First-principles data

When HfAg$_{2}$Cs$_{2}$Te$_{4}$ (C222) is calculated with r2SCAN+rVV10, the electron effective mass along [100] is 0.43 m_0, the electron effective mass along the c axis is 0.58 m_0 and the electron m* (∥ b) is 0.72 m_0. We ran r2SCAN+rVV10 on HgIn2PaI6 (R3) and found that its saturation magnetic polarisation J$_{s}$ is 0.025 T.